First-principles data

Task: estimate the r²SCAN result for the 99Ru Mössbauer spectrum of Sr5Ru2N7 in P-1.
Answer: ⟨δ⟩ relative to Ru metal 0.44 mm/s